BaAuAl2 intermetallic (Cmcm)
functional: PBEsol + spin-orbit coupling
temperature coefficient of resistivity at 300 K: 0.36 % per K
electrical resistivity at 77 K: 5.0 μΩ-cm
resistivity of a 8 nm nanowire along the most favorable of the three axes at 300 K: 36 μΩ-cm
current-weighted electron mean free path at 300 K: 7.4 nm
Drude momentum relaxation time at 300 K: 12 fs
κ_e (Wiedemann–Franz, 300 K): 25 W m⁻¹ K⁻¹

TaW intermetallic (Cm)
functional: PBEsol + spin-orbit coupling
temperature coefficient of resistivity at 300 K: 0.36 % per K
electrical resistivity at 77 K: 1.1 μΩ-cm
resistivity of a 8 nm nanowire along the most favorable of the three axes at 300 K: 15 μΩ-cm
current-weighted electron mean free path at 300 K: 12 nm
Drude momentum relaxation time at 300 K: 15 fs
κ_e (Wiedemann–Franz, 300 K): 100 W m⁻¹ K⁻¹

Ti5As3 (titanium arsenide) (Pnma)
functional: PBEsol
temperature coefficient of resistivity at 300 K: 0.37 % per K
electrical resistivity at 77 K: 41 μΩ-cm
resistivity of a 8 nm nanowire along the most favorable of the three axes at 300 K: 310 μΩ-cm
current-weighted electron mean free path at 300 K: 1.2 nm
Drude momentum relaxation time at 300 K: 6.7 fs
κ_e (Wiedemann–Franz, 300 K): 2.6 W m⁻¹ K⁻¹

Pt5AgSi (platinum silver silicide) (P4/mmm)
functional: r2SCAN
temperature coefficient of resistivity at 300 K: 0.35 % per K
electrical resistivity at 77 K: 2.7 μΩ-cm
resistivity of a 8 nm nanowire along the most favorable of the three axes at 300 K: 25 μΩ-cm
current-weighted electron mean free path at 300 K: 7.9 nm
Drude momentum relaxation time at 300 K: 10 fs
κ_e (Wiedemann–Franz, 300 K): 55 W m⁻¹ K⁻¹

tetragonal GeP (I4mm)
functional: r2SCAN
temperature coefficient of resistivity at 300 K: 0.39 % per K
electrical resistivity at 77 K: 0.68 μΩ-cm
resistivity of a 8 nm nanowire along the most favorable of the three axes at 300 K: 15 μΩ-cm
current-weighted electron mean free path at 300 K: 18 nm
Drude momentum relaxation time at 300 K: 11 fs
κ_e (Wiedemann–Franz, 300 K): 110 W m⁻¹ K⁻¹

Pd5AgP (palladium silver phosphide) (P4/mmm)
functional: r2SCAN
temperature coefficient of resistivity at 300 K: 0.36 % per K
electrical resistivity at 77 K: 1.6 μΩ-cm
resistivity of a 8 nm nanowire along the most favorable of the three axes at 300 K: 24 μΩ-cm
current-weighted electron mean free path at 300 K: 15 nm
Drude momentum relaxation time at 300 K: 20 fs
κ_e (Wiedemann–Franz, 300 K): 76 W m⁻¹ K⁻¹

NaAu2 intermetallic (Fd-3m)
functional: r2SCAN
temperature coefficient of resistivity at 300 K: 0.34 % per K
electrical resistivity at 77 K: 2.3 μΩ-cm
resistivity of a 8 nm nanowire along the most favorable of the three axes at 300 K: 33 μΩ-cm
current-weighted electron mean free path at 300 K: 15 nm
Drude momentum relaxation time at 300 K: 14 fs
κ_e (Wiedemann–Franz, 300 K): 71 W m⁻¹ K⁻¹

YScZn2Sn2 intermetallic (P63/mmc)
functional: r2SCAN
temperature coefficient of resistivity at 300 K: 0.36 % per K
electrical resistivity at 77 K: 4.4 μΩ-cm
resistivity of a 8 nm nanowire along the most favorable of the three axes at 300 K: 61 μΩ-cm
current-weighted electron mean free path at 300 K: 19 nm
Drude momentum relaxation time at 300 K: 34 fs
κ_e (Wiedemann–Franz, 300 K): 27 W m⁻¹ K⁻¹

Pd4Se (palladium selenide) (P-421c)
functional: r2SCAN
temperature coefficient of resistivity at 300 K: 0.35 % per K
electrical resistivity at 77 K: 10 μΩ-cm
resistivity of a 8 nm nanowire along the most favorable of the three axes at 300 K: 70 μΩ-cm
current-weighted electron mean free path at 300 K: 4.7 nm
Drude momentum relaxation time at 300 K: 13 fs
κ_e (Wiedemann–Franz, 300 K): 14 W m⁻¹ K⁻¹